First-principles data

| Compound | Space group | Method | Remark | Result |
|---|---|---|---|---|
| cubic cobalt hafnium fluoride (CoHfF6) | Fm-3m, No. 225 | DFT-LDA | other calculations of this phase find no net moment | magnetic moment 3.00 μB per formula unit |
| mixed-valence perovskite CsAuCl3 | - | r2SCAN+rVV10 | - | M_tot per f.u. 0.00 μ_B |
| MgZn2Te3 | Cc | vdW-DF3-opt2 | - | total magnetic moment 0.00 μB/formula unit |
| cubic Mn3FeZn12 intermetallic | Im-3m, No. 229 | N12 | another spin order may be lower | total spin moment 7.26 μB/formula unit |
| tetragonal zirconium gallium antimonide (Zr2GaSb3) | P-4m2, No. 115 | r²SCAN | - | total magnetic moment 0.00 μB per formula unit |
| tetragonal potassium gold oxide (KAuO) | I4/mmm, No. 139 | r2SCAN+rVV10 | - | net moment 0.00 μB/formula unit |
| Fe7Mn | Cmmm | optB88-vdW | another spin order may be lower | magnetic moment 16.05 μB/formula unit |
| 3R-lithium titanium disulfide | R-3m, No. 166 | r²SCAN | - | total magnetic moment 0.00 μB/formula unit |
| CoSn | P63/mmc | r²SCAN | other calculations of this phase find no net moment | magnetic moment 1.03 μB per formula unit |
| hexagonal barium palladium antimonide (BaPdSb) | P6_3/mmc, No. 194 | r²SCAN | - | magnetic moment per formula unit 0.00 μB |
| rhombohedral ytterbium lutetium niobium oxide (Yb2LuNbO6) | R3, No. 146 | r²SCAN | - | net magnetic moment 0.00 μB per formula unit |
| trigonal lithium yttrium cadmium telluride (Li2Y2CdTe5) | P3m1, No. 156 | r2SCAN+rVV10 | - | magnetic moment 0.00 μB/formula unit |
| Ta6Cu4Ga3 | Pnma | r²SCAN | - | magnetic moment 0.00 μB per formula unit |
| pyrochlore Yb2V2O7 | - | r2SCAN+U | - | total spin moment 0.00 μB per formula unit |
| tetragonal Fe7Co3PdNi3 intermetallic | P4mm, No. 99 | r²SCAN | another spin order may be lower | net moment 27.46 μB/formula unit |
| hexagonal HfRhSn intermetallic | P-62c, No. 190 | r²SCAN | - | total spin moment 0.00 μB/formula unit |